First-principles data

Calculations on rhombohedral Ti2Mo5 (R-3m, No. 166) with r²SCAN yield a unit cell volume (hexagonal axes) of 328.0 Å³ and a number of formula units Z of 3.
With vdW-DF2, we obtain for rhombohedral ZnAl4P4S (R3m, No. 160) a cell volume V (hexagonal axes, Z = 3) of 647.8 Å³.
With r²SCAN, we obtain for tetragonal La2Ni3PdP4 (P-4m2, No. 115) a cell volume of 160.5 Å³ and a number of atoms in the cell of 10.
Calculations on monoclinic HfTa2Mo3C6 (Pm, No. 6) with PBEsol yield a unit cell volume of 129.0 Å³ and a number of atoms in the cell of 12.
Calculations on tetragonal Sr2Si3Al5 (P-4m2, No. 115) with PET-MAD-S 1.6 (machine-learned potential) yield a volume of the unit cell (10 atoms) of 208.9 Å³.
Calculations on Hf2NbV3Al3 (R-3m) with r²SCAN yield a volume of the unit cell (hexagonal axes) of 881.3 Å³, a number of atoms in the cell of 54 and a volume per atom of 16.32 Å³.
With EAM (force field), we obtain for tetragonal Ta5W3 (P4/mmm, No. 123) a conventional cell volume (8 atoms) of 136.6 Å³ and a volume per atom of 17.07 Å³.
With HSE06, we obtain for Pb2SeTe (I41/amd) a unit-cell volume of 513.5 Å³, a number of atoms in the cell of 16 and a volume per atom of 32.09 Å³.
With SevenNet-0 (machine-learned potential), we obtain for tetragonal TaNbSe5 (I4mm, No. 107) a unit-cell volume (14 atoms) of 570.3 Å³.
With r²SCAN, we obtain for monoclinic Ba2TcF8 (C2/m, No. 12) a unit cell volume of 398.6 Å³ and a number of formula units Z of 2.
Calculations on O3-NaCoO2 (R-3m, No. 166) with CHGNet 0.3.0 (machine-learned potential) yield a conventional cell volume (hexagonal axes, Z = 3) of 117.9 Å³.
With optPBE-vdW, we obtain for monoclinic PtPdCd (C2/m, No. 12) a conventional cell volume (Z = 4) of 204.4 Å³.